{"formula": "orthorhombic CaB4S7", "sg": "Pmn21", "xc": "r2SCAN meta-GGA", "density [g/cm³]": 2.69, "energy above competing phases [meV/atom]": 43, "cohesive energy [eV/atom]": 4.74}
{"formula": "CoAl2", "sg": "I4/mmm", "xc": "r2SCAN meta-GGA", "density [g/cm³]": 4.88}
{"formula": "amorphous Al37In36Zn27 oxide", "xc": "r²SCAN+rVV10", "remark": "a learned potential made the glass", "density [g/cm³]": 5.197, "Young's modulus [GPa]": 107.421, "mean coordination of the cations": 4.727, "mean bond length [Å]": 1.988, "formation energy [eV/atom]": -2.269}
{"formula": "Na3Ca5Bi6", "sg": "R3", "xc": "DFT (PBEsol)", "density [g/cm³]": 5.81, "energy above competing phases [meV/atom]": 61, "states at Fermi level [per eV per atom]": 0.56}
{"formula": "monoclinic LuHf2Ta4N8", "sg": "P2/m", "xc": "DFT (PBEsol)", "density [g/cm³]": 13.00, "energy above competing phases [meV/atom]": 80, "states at Fermi level [per eV per atom]": 0.13}
{"formula": "triclinic Cu5Cr2O10", "sg": "P-1", "xc": "r²SCAN+U", "density [g/cm³]": 4.80, "energy above competing phases [meV/atom]": 71}
{"formula": "tetragonal InAl2P2Bi", "sg": "I-4m2", "xc": "r2SCAN meta-GGA", "density [g/cm³]": 4.749, "mean distance to the nearest neighbour [Å]": 2.493, "lattice constant a [Å]": 4.161, "lattice constant c [Å]": 17.76, "mean distance from the Bi site to its 4 nearest neighbours [Å]": 2.675}
{"formula": "melt-quenched amorphous Hf–Al–Zr–O (22.8 at.% Hf, 7.6 at.% Al, 4.2 at.% Zr and 65.4 at.% O)", "xc": "r²SCAN+rVV10", "remark": "a learned potential made the glass", "density [g/cm³]": 7.817, "Young's modulus [GPa]": 142.616, "mean coordination of the cations": 5.952, "mean bond length [Å]": 2.052, "formation energy [eV/atom]": -3.608}
{"formula": "monoclinic RbTiSe2", "sg": "C2/c", "xc": "r²SCAN+rVV10", "density [g/cm³]": 3.82, "energy above competing phases [meV/atom]": 33, "cohesive energy [eV/atom]": 4.20}
{"formula": "orthorhombic CrU2N3", "sg": "Immm", "xc": "r2SCAN meta-GGA", "density [g/cm³]": 12.2}
{"formula": "YRh3O6", "sg": "Cmmm", "xc": "r2SCAN meta-GGA", "density [g/cm³]": 7.05}
{"formula": "trigonal Nb19Ge5", "sg": "P-3", "xc": "r2SCAN meta-GGA", "density [g/cm³]": 8.56, "energy above competing phases [meV/atom]": 13, "cohesive energy [eV/atom]": 6.21, "states at Fermi level [per eV per atom]": 0.92}
{"formula": "TlCuO", "sg": "P21/c", "xc": "r²SCAN+U", "density [g/cm³]": 8.28, "energy above competing phases [meV/atom]": 21}
{"formula": "tetragonal Ag2AlSbTe4", "sg": "I-4", "xc": "r²SCAN+rVV10", "density [g/cm³]": 5.44}
{"formula": "orthorhombic HfTaGe", "sg": "Pnma", "xc": "r2SCAN meta-GGA", "density [g/cm³]": 13.23, "energy above competing phases [meV/atom]": -50, "cohesive energy [eV/atom]": 6.71, "states at Fermi level [per eV per atom]": 0.44}
{"formula": "amorphous As11Se89", "xc": "r²SCAN+rVV10", "remark": "a learned potential made the glass", "density [g/cm³]": 4.228, "Young's modulus [GPa]": 12.655, "mean coordination": 2.106, "mean bond length [Å]": 2.377, "formation energy [eV/atom]": 0.060}